r2SCAN+U predicts that Sm5CuBi3 in P63/mcm has a valence energy difference E(3+) − E(2+) of -0.04 eV per ion and a (V_divalent − V_trivalent)/V_divalent of 14.5 %.